At the r2SCAN level, Ta$_{3}$CoB$_{4}$ in Pmmm shows a heat of formation of -0.73 eV per atom. At the r2SCAN+rVV10 level, BiZnO$_{2}$Cl in P2$_{1}$/m shows a cell volume per atom of 17.7 Å3/atom.